First-principles data

MgBe2Te3 in No. 36 by r²SCAN+rVV10 -> magnetic moment 0.00 μB per formula unit
Cr6ReO12 in No. 148 by r2SCAN meta-GGA (remark: another spin order may be lower) -> magnetic moment 19.0 μB per formula unit
Sn4GePI in No. 82 by r²SCANh -> magnetic moment 0.00 μB per formula unit
Li3LaBi2 in No. 164 by HSE06+D3 -> magnetic moment 0.00 μB per formula unit
HfTi2Mn9 in C2/m by r2SCAN meta-GGA -> magnetic moment 0.00 μB per formula unit
CaPtF6 in R-3 by r2SCAN meta-GGA -> magnetic moment 0.00 μB per formula unit
Ti2Pd9Pb in No. 123 by r2SCAN meta-GGA -> magnetic moment 0.00 μB per formula unit
InGa4S5 in No. 58 by r²SCAN+rVV10 -> magnetic moment 0.00 μB per formula unit
TlEr3(C2O4)2(HPO3)4·8H2O in No. 1 by r2SCAN meta-GGA (remark: 4f moments left out) -> magnetic moment 0.00 μB per formula unit
Li2Au2In in No. 92 by r2SCAN meta-GGA -> magnetic moment 0.00 μB per formula unit
Rh2Cu in No. 140 by DFT (PBEsol) (remark: another spin order may be lower) -> magnetic moment 1.47 μB per formula unit
La2MgSb4 in No. 119 by r2SCAN meta-GGA -> magnetic moment 0.00 μB per formula unit